Calculated properties

fluorite CaF$_2$, F interstitial | HSE06 (remark: the host may rearrange around F_i(+1); shallow levels aren't counted) | highest stable charge 1 e